{"compound": "Cd4OS3", "space_group": "Pmn2_1", "method": "G0W0@r²SCAN (with r²SCAN's spin-orbit coupling added)", "calculated lowest direct energy gap at the G0W0 level including spin–orbit interaction [eV]": 1.94, "calculated minimum direct gap minus fundamental gap from G0W0 with spin-orbit coupling [eV]": 0.00}